{"formula": "BaSn₅", "sg": "P6/mmm, #191", "xc": "PBEsol with spin–orbit coupling", "phonon-limited resistivity at 300 K [μΩ cm]": 26.0}
{"formula": "TaV2Ge6", "sg": "C222", "case": "on the lattice of TaNb2Ge6", "xc": "PBEsol", "phonon-limited resistivity at 300 K [μΩ cm]": 82.5}
{"formula": "AgLaPt", "sg": "P4/nmm, #129", "xc": "r²SCAN", "phonon-limited resistivity at 300 K [μΩ cm]": 18.3}
{"formula": "Ta₂Te₃", "sg": "C2/m, #12", "xc": "r²SCAN", "phonon-limited resistivity at 300 K [μΩ cm]": 220.0}
{"formula": "MgNbPd6", "sg": "P4/mmm", "xc": "r²SCAN", "phonon-limited resistivity at 300 K [μΩ cm]": 15.9}
{"formula": "TaMoN", "sg": "P4/nmm, #129", "xc": "PBEsol", "phonon-limited resistivity at 300 K [μΩ cm]": 11.4}
{"formula": "VMo₃N₄", "sg": "P6̄m2, #187", "case": "+3.6% shear strain between [0001] and [1-100]", "xc": "PBEsol", "phonon-limited resistivity at 300 K [μΩ cm]": 18.9}
{"formula": "CuAg", "sg": "Pmmn", "xc": "PBEsol", "phonon-limited resistivity at 300 K [μΩ cm]": 2.9}
{"formula": "LiAg", "sg": "R3̄m, #166", "xc": "PBEsol", "phonon-limited resistivity at 300 K [μΩ cm]": 5.5}
{"formula": "WRhCu₂", "sg": "P4/mmm, #123", "xc": "r²SCAN", "phonon-limited resistivity at 300 K [μΩ cm]": 40.2}
{"formula": "BaNiGe", "sg": "Pnma, #62", "xc": "r²SCAN", "phonon-limited resistivity at 300 K [μΩ cm]": 130.0}
{"formula": "HfRh₂Zn", "sg": "Fm3̄m, #225", "xc": "PBEsol", "phonon-limited resistivity at 300 K [μΩ cm]": 14.1}